Simulation summary

Task: estimate the r²SCAN+rVV10 result for ordered NiTe0.25S0.75 [No. 6] (+0.75% uniaxial strain along [100]).
Answer: maximum first-shell bond length around tellurium 2.594 Å and average lateral strain -0.228 %